First-principles data

yttrium ruthenium telluride (Y6RuTe2) (P-62m, no. 189) was studied in r²SCAN+rVV10, where its shear modulus equals 28.1 GPa, its Young's modulus equals 73.5 GPa, its negative ratio of transverse to axial strain equals 0.31, its crystallographic density Dx equals 6.16 g/cc and its B equals 64.3 GPa.
Within DFT-r2SCAN, SrPtGaAl2 intermetallic (I4mm, no. 107) is found to have a shear modulus of 44.7 GPa, a Young's modulus of 114 GPa, a negative ratio of transverse to axial strain of 0.27, a crystallographic density Dx of 6.64 g/cc, a B of 81.4 GPa and a universal anisotropy factor AU of 0.23.
Within DFT-r2SCAN, ruthenium aluminum silicide (Ru3Al2Si) (Cmmm, no. 65) is found to have a shear modulus of 132 GPa, a Young's modulus of 335 GPa, a negative ratio of transverse to axial strain of 0.27, a crystallographic density Dx of 8.28 g/cc, a B of 242 GPa and a universal anisotropy factor AU of 0.01.
Within DFT-r2SCAN, cerium aluminum germanide (Ce2AlGe6) (C2/m, no. 12) is found to have a shear modulus of 46.9 GPa, a Young's modulus of 116 GPa, a negative ratio of transverse to axial strain of 0.24, a crystallographic density Dx of 6.41 g/cc, a B of 73.3 GPa and a universal anisotropy factor AU of 0.22.
iridium boride (IrB3) (P-6m2, no. 187) was studied in DFT-r2SCAN, where its shear modulus equals 133 GPa, its Young's modulus equals 348 GPa, its negative ratio of transverse to axial strain equals 0.31, its crystallographic density Dx equals 11 g/cc, its B equals 294 GPa and its universal anisotropy factor AU equals 0.28.
Ca4Ag2Zn intermetallic (R-3m, no. 166) was studied in DFT-r2SCAN, where its shear modulus equals 11.8 GPa, its Young's modulus equals 31.4 GPa, its negative ratio of transverse to axial strain equals 0.33, its crystallographic density Dx equals 3.73 g/cc, its B equals 31.0 GPa and its universal anisotropy factor AU equals 0.34.
Mn4Ni5Zn (P4/mmm) was studied in DFT-r2SCAN, where its shear modulus equals 75.5 GPa, its Young's modulus equals 195 GPa, its negative ratio of transverse to axial strain equals 0.29, its crystallographic density Dx equals 7.84 g/cc, its B equals 155 GPa and its universal anisotropy factor AU equals 2.3.
Cu3TaTeSe3 (R3m, no. 160) was studied in DFT-r2SCAN, where its shear modulus equals 24.5 GPa, its Young's modulus equals 60.3 GPa, its negative ratio of transverse to axial strain equals 0.23, its crystallographic density Dx equals 6.45 g/cc, its B equals 37.3 GPa and its universal anisotropy factor AU equals 0.12.